First-principles data

formula	space group	system	method	remark	result
tetragonal Sc5Sb4Te	No. 87	-	r²SCAN+rVV10	-	volume 25.1 Å³ per atom
rhombohedral BeCdZn2S4	No. 160	ε_biax = +3% in the (0001) plane, all other strains zero	DFT (r2SCAN)	-	lowest optical phonon at the zone centre (negative if imaginary) 46.22 cm⁻¹; mean electronic relative permittivity 5.328; long-wavelength refractive index (mean over directions) 2.308; birefringence (extraordinary less ordinary index) 0.017
SrLa6In5	Immm	-	DFT (r2SCAN)	-	electrons per atom (filled shells, In 5p) 2.1; band centre from the Fermi level (filled shells, In 5p) -1.33 eV
hexagonal Ce3Ni13B2	No. 191	-	DFT (r2SCAN)	-	plasma frequency 2.39 eV; rms Fermi velocity 1.84 ×10⁵ m/s; resistivity times mean free path 17.8 ×10⁻¹⁶ Ω m²; lowest plasma frequency 1.95 eV; highest plasma frequency 3.09 eV; resistivity times mean free path along best axis 11.2 ×10⁻¹⁶ Ω m²
triclinic SrAg(HF2)F4	No. 2	-	DFT (r2SCAN)	-	distance to the next valence band 0.12 eV
tetragonal Ba5Sb2OSe(001) slab	No. 123	BaSe-terminated, with Ba beneath, from the bulk band edges	r²SCAN+rVV10	-	surface electron affinity 2.56 eV
tetragonal AgIn3As2Se2	No. 115	-	AM05	-	theoretical band gap 0.00 eV
olivine-type LiMgPO4	-	-	DFT (r2SCAN)	-	bulk over shear modulus 1.48; longitudinal sound speed 7.85 km/s; transverse sound speed 4.68 km/s; mean sound speed 5.18 km/s; Debye temperature 717 K; minimum lattice thermal conductivity 2.1 W/(m K)
hexagonal Ca2Pt6Si	No. 194	-	DFT (r2SCAN)	-	magnetic moment 0.00 μB per atom
KBiCuBr6	C2	-	r²SCAN+rVV10	-	energy above hull 55 meV/atom; cohesive energy 2.74 eV/atom; density 4.38 g/cm³; formation energy with spin-orbit coupling -0.868 eV/atom
Mg3V2O8	R-3m	holes	r²SCAN+SOC	-	Seebeck coefficient at 600 K (doping 1e+18 per cm³) 824 μV/K; Seebeck coefficient at 600 K (doping 1e+19 per cm³) 625 μV/K; Seebeck coefficient at 600 K (doping 1e+20 per cm³) 427 μV/K; Seebeck coefficient at 600 K (doping 1e+21 per cm³) 229 μV/K
monoclinic Re4Si7	No. 8	mobile electrons	r²SCAN+SOC	The undoped crystal's own electrons and holes change the coefficient by 10 μV/K or more up to 10²⁰ per cm³ at 300 K, up to 10²⁰ at 600 K and up to 10²⁰ at 900 K, and the second set's often at heavier doping and lower temperature too. Those values, of which some even have their sign reversed, hang on the overlap, and on giving electrons and holes the same relaxation time. HSE06 gives these bands a gap of 0.25 eV	highest power factor over relaxation time (300 K) 10 ×10¹⁰ W/(m K² s); highest power factor over relaxation time (600 K) 23 ×10¹⁰ W/(m K² s); highest power factor over relaxation time (900 K) 38 ×10¹⁰ W/(m K² s)
orthorhombic GdScO3	-	-	Boltzmann equation in r²SCAN	-	share of the lattice thermal conductivity that is tunnelling between modes at 300 K by the Boltzmann equation in r2SCAN 10.83 %; mean width of the phonons, as a share of their frequency, at 300 K by the Boltzmann equation in r2SCAN 2.90 %
ZnGa2Te3Se	P1	-	r²SCAN+SOC	-	undoped Seebeck coefficient with scattering by density of states (600 K) -832 μV/K; undoped Seebeck coefficient with scattering by density of states (900 K) -573 μV/K
orthorhombic Si3N2O3	No. 63	-	DFT-PBEsol	-	bulk modulus 235 GPa
tetragonal Ti2CrPd	No. 123	-	DFT (r2SCAN)	-	log moment slope with log volume 5.95; hydrostatic bulk modulus 149 GPa